compound  symmetry  method  result
C26H32N2  P-1  r²SCAN+rVV10  electron density of states mass 4.5 m_e; effective density of conduction states at 300 K 2.4e+20 per cm³; distance to the next conduction band 1.36 eV; hole mass 8.7 m_e; hole density of states mass 9.0 m_e; effective density of valence states at 300 K 6.8e+20 per cm³
Cs7Fe2O8  P21/c  r²SCAN+U  electron density of states mass 8.1 m_e; effective density of conduction states at 300 K 5.8e+20 per cm³; distance to the next conduction band of its spin 0.00 eV; distance to the conduction bottom of the other spin 1.30 eV; hole mass 25 m_e; hole density of states mass 7.2 m_e
C9H11N3O2  P-1  r²SCAN+rVV10  electron density of states mass 11 m_e; effective density of conduction states at 300 K 8.8e+20 per cm³; distance to the next conduction band 0.07 eV; hole mass 11 m_e; hole density of states mass 7.2 m_e; effective density of valence states at 300 K 4.9e+20 per cm³
NiTiO3  P1  r²SCAN+U  electron density of states mass 4.7 m_e; effective density of conduction states at 300 K 2.6e+20 per cm³; distance to the next conduction band of its spin 0.06 eV; distance to the conduction bottom of the other spin 0.06 eV; hole mass 6.9 m_e; hole density of states mass 4.3 m_e
C10H10N4S  P-1  r²SCAN+rVV10  electron density of states mass 2.7 m_e; effective density of conduction states at 300 K 1.1e+20 per cm³; distance to the next conduction band 0.32 eV; hole mass 3.2 m_e; hole density of states mass 5.2 m_e; effective density of valence states at 300 K 3e+20 per cm³
CsLiHfSe3  P21/m  r²SCAN+rVV10  electron density of states mass 1.9 m_e; effective density of conduction states at 300 K 6.8e+19 per cm³; distance to the next conduction band 0.30 eV; hole mass 0.84 m_e; hole density of states mass 1.6 m_e; effective density of valence states at 300 K 5.1e+19 per cm³
half-Heusler ZrRuTe  -  DFT-r2SCAN  electron density of states mass 0.58 m_e; effective density of conduction states at 300 K 1.1e+19 per cm³; distance to the next conduction band 0.52 eV; hole mass 0.76 m_e; hole density of states mass 3.2 m_e; effective density of valence states at 300 K 1.4e+20 per cm³
Na2MnGeCl6  R3  r²SCAN+U  electron density of states mass 4.8 m_e; effective density of conduction states at 300 K 2.6e+20 per cm³; distance to the next conduction band of its spin 0.11 eV; hole mass 2.4 m_e; hole density of states mass 2.4 m_e; effective density of valence states at 300 K 9.3e+19 per cm³
Na3TbBi2S6  C2/m  DFT-r2SCAN  electron density of states mass 1.5 m_e; effective density of conduction states at 300 K 4.7e+19 per cm³; distance to the next conduction band 0.77 eV; hole mass 0.70 m_e; hole density of states mass 1.3 m_e; effective density of valence states at 300 K 3.5e+19 per cm³
Cs2Na2CeS4  C2/m  r²SCAN+rVV10  electron density of states mass 31 m_e; effective density of conduction states at 300 K 4.3e+21 per cm³; distance to the next conduction band 0.01 eV; hole mass 2.4 m_e; hole density of states mass 2.3 m_e; effective density of valence states at 300 K 8.8e+19 per cm³